- orthorhombic Au3Zn5 (Cmmm): DFT-r2SCAN width of the hyperbolic frequency range 0.00 eV, ⟨ε2^inter⟩ (800–2500 nm) 33